First-principles data

## Fm-3m Co2MnSn(100) on top of R-3m KHoS2(10-14)
r2SCAN+rVV10 with HSE06 band edges results
remark: this method failed a lab check: a barrier's change between two metals on one substrate; 4f levels left out
electron barrier: 0.72 eV
hole barrier: 2.46 eV

## C24H30O18P6Tb2 [No. 2]
r2SCAN+rVV10 results
shear modulus: 9.1 GPa
Young's modulus: 23.5 GPa
Poisson ratio: 0.29
density: 2.25 g/cm³
hydrostatic bulk modulus: 17.4 GPa
universal anisotropy index: 2.4

## WPd4 [No. 87]
vdW-DF-C09 results
density of states within about 0.2 eV of the Fermi level: 0.747 states/eV per atom

## V4CoGaC2 [P-6m2]
r²SCAN results
electrons per atom (filled shells, Ga 4p): 2.3
band centre from the Fermi level (filled shells, Ga 4p): -3.63 eV
electrons per atom (filled shells, C 2p): 3.3
band centre from the Fermi level (filled shells, C 2p): -4.66 eV

## Sc6WO12 [No. 148], +2% strain along [1-100], no Poisson relaxation
GGA-PBEsol results
energy relative to the unstrained cell: 3.239 meV/atom
uniaxial stress, positive in tension: 5.045 GPa

## Ag2CdO4 [No. 88]
r2SCAN with spin–orbit coupling results
remark: The undoped crystal's own electrons and holes change the coefficient by 10 μV/K or more up to 10¹⁹ per cm³ at 900 K, and the second set's often at heavier doping and lower temperature too. Those values, of which some even have their sign reversed, hang on the gap, and on giving electrons and holes the same relaxation time. r2SCAN usually makes a gap too narrow. HSE06 gives these bands a gap of 2.15 eV; The holes are so heavy that they may hop rather than move in bands, which the calculation assumes
undoped conductivity over relaxation time (a, 600 K): 0.00050 ×10¹⁸ per Ω m s
undoped conductivity over relaxation time (a, 900 K): 0.026 ×10¹⁸ per Ω m s
undoped conductivity over relaxation time (c, 600 K): 0.00023 ×10¹⁸ per Ω m s
undoped conductivity over relaxation time (c, 900 K): 0.015 ×10¹⁸ per Ω m s

## BaMnO2 [Pnma]
r2SCAN+U results
mean electron mass: 0.75 m_e

## Ga2Al2N3Sb [Cmm2]
mBEEF results
density of states within about 0.2 eV of the Fermi level: 0.325 states/eV per atom

## monolayer GeH stacked on monolayer MoSSe
HSE06 with r2SCAN's spin-orbit shift results
calculated lower sheet's gap: 1.938 eV
calculated upper sheet's gap: 1.952 eV

## P63/mmc C(0001)/Fm-3m RbF(100)
r2SCAN+rVV10 results
remark: this method failed a lab check: work of separation
work of separation: 0.27 J/m²

## C8H14N2O7S2 [P2/c]
r2SCAN+rVV10 results
electrons per atom (filled shells, N 2p): 3.2
band centre from the valence band top (filled shells, N 2p): -4.09 eV
electrons per atom (filled shells, S 3p): 3.9
band centre from the valence band top (filled shells, S 3p): -2.71 eV

## CaV2TcO8 [No. 12]
HSE results
energy of formation: -2.42 eV/atom